- MnPd$_{12}$Bi$_3$ (space group P4/mmm): r2SCAN volume of the conventional unit cell 266.2 Å³, number of formula units Z 1
- alpha-ZrNI (space group Pmmn): r2SCAN+rVV10 unit cell volume 145.5 Å³, number of atoms in the cell 6
- BeCd$_3$SeTe$_3$ (space group Amm2): PBEsol volume of the unit cell 470.7 Å³, number of atoms in the cell 16
- Y$_2$Sc$_2$BiTe$_3$ (space group Cmmm): PBEsol unit-cell volume (16 atoms) 431.1 Å³
- TaSi2 (space group I4/mmm): PBEsol conventional cell volume (Z = 2) 86.40 Å³
- ordered Sn$_{0.5}$Si$_{0.25}$Ge$_{0.25}$O$_2$ (space group P1): PBEsol unit cell volume (12 atoms) 200.5 Å³
- LiDyW$_2$O$_8$ (space group P2/c): r2SCAN volume of the unit cell 289.9 Å³, number of atoms in the cell 24
- Gd$_2$YTe$_4$ (space group P2/m): r2SCAN+rVV10 volume of the conventional unit cell (Z = 1) 230.9 Å³, volume per atom 32.99 Å³
- NdPt2 (space group Fd-3m): MS-B86bl unit cell volume (24 atoms) 455.3 Å³
- CoAuP (space group P4/nmm): PBEsol cell volume 81.08 Å³, number of formula units Z 2, volume per atom 13.51 Å³
- Al$_5$P$_2$SbAs$_2$ (space group C2): vdW-DF-C09 cell volume 470.1 Å³, number of formula units Z 2
- half-Heusler TiCoSn: revPBE volume of the conventional unit cell 214.8 Å³, number of atoms in the cell 12
- ordered Sr$_{0.5}$Ca$_{0.5}$TiO$_3$ (space group P4/mmm): MACE-MPA-0 (machine-learned potential) conventional cell volume (10 atoms) 120.1 Å³
- BaHfNi4Al6 (space group P6/mmm): MACE-MPA-0 (machine-learned potential) unit cell volume 195.2 Å³, number of atoms in the cell 12
- VTaC2 (space group P-6m2): MACE-MPA-0 (machine-learned potential) conventional cell volume 48.54 Å³, number of atoms in the cell 4
- NaFeO$_3$ (space group R$\bar{3}$c): PBEsol (remark: not the ground state) conventional cell volume (hexagonal axes, 30 atoms) 283.3 Å³, volume per atom 9.443 Å³
- LaNdCuO$_4$ (space group I4mm): MACE-MPA-0 (machine-learned potential) unit cell volume (Z = 2) 200.1 Å³
- Sr$_3$BiBO$_3$ (space group P6$_3$/mmc): PBE volume of the conventional unit cell 352.2 Å³, number of atoms in the cell 16, volume per atom 22.01 Å³
- 2H-YCuO$_2$ (space group P6$_3$/mmc): MS-PBEl cell volume (8 atoms) 125.2 Å³
- zinc-blende BeS (space group F-43m): r2SCAN cell volume V (Z = 4) 115.4 Å³
- Mg$_2$Y$_3$Sc (space group P4/mmm): r2SCAN volume of the unit cell (Z = 1) 169.7 Å³
- Zr$_7$B$_8$N$_3$ (space group R$\bar{3}$m): r2SCAN unit cell volume (hexagonal axes, 108 atoms) 1176 Å³
- Cs$_2$LaGaTe$_4$ (space group C2/m): r2SCAN unit cell volume 1440 Å³, number of formula units Z 4
- V2CO (space group I41/amd): PBEsol unit cell volume (16 atoms) 143.2 Å³
- RuRhPt$_6$ (space group P4/mmm): r2SCAN unit cell volume 119.7 Å³, number of formula units Z 1, volume per atom 14.96 Å³
- TiO$_2$ (space group P4$_2$/nmc): SevenNet-l3i5 (machine-learned potential) unit cell volume (6 atoms) 60.91 Å³
- Mg2Hg4Se5S (space group P1): r2SCAN+rVV10+SOC cell volume 325.9 Å³, number of atoms in the cell 12
- CaF2-type PtAl$_2$: PBE cell volume V 211.0 Å³, number of atoms in the cell 12
- ordered Ta$_{2.5}$Nb$_{0.5}$In (space group I4/mmm): r2SCAN cell volume V (16 atoms) 299.9 Å³
- Cu2Mg2Se3 (space group R-3m): HSE06+D3 conventional cell volume (hexagonal axes, Z = 3) 370.4 Å³, volume per atom 17.64 Å³
- SiS$_2$ (space group C222$_1$): PET-OMat-S (machine-learned potential) unit cell volume 594.6 Å³, number of atoms in the cell 24
- wurtzite ZnSe: PBEsol unit cell volume (Z = 2) 89.24 Å³